DFT results

Mg$_2$BaGe$_2$ in I4/mmm by r2SCAN => ρ$_{calc}$ 4.46 g/cm3, energy relative to competing phases -13 meV/atom, energy of cohesion 3.20 eV/atom, DOS at E$_F$ 0.17 per eV per atom
TiMnSr$_2$O$_6$ in P4/mmm by r2SCAN+U => magnitude of C$_Q$(Mn) 37.5 MHz, Mn NQR frequency ν$_{NQR}$ (highest line) 11.3 MHz, V$_{zz}$ at the Ti nucleus 3.81 ×10²¹ V/m², η$_Q$(Ti) 0.00, magnitude of C$_Q$(Ti) 22.8 MHz, Ti NQR frequency ν$_{NQR}$ (highest line) 4.88 MHz
Ta12Nb12Sn7C12 in P-6m2 by r2SCAN => mean atomic volume 15 A^3/atom
distrontium nitride in Fd$\bar{3}$m by HSE06 => calculated electronic band gap 0.0 eV